Simulation summary

Q: What does r2SCAN meta-GGA give for orthorhombic Al2B2GaN5 (space group Imm2, orthorhombic)?
A: The cell volume V (Z = 2) is 172.6 Å³.

Q: What does r2SCAN meta-GGA give for hexagonal AsCoFe (space group P-62m, hexagonal)?
A: The volume of the unit cell (9 atoms) is 112.1 Å³.

Task: estimate the GGA-PBE result for GaAl3PAs3 (space group R3m).
Answer: unit cell volume (hexagonal axes) 549.2 Å³, number of atoms in the cell 24 and volume per atom 22.88 Å³

Task: estimate the r²SCAN+U result for tetragonal ferrosoferric oxide (space group P4_1, tetragonal).
Answer: unit cell volume (28 atoms) 300.7 Å³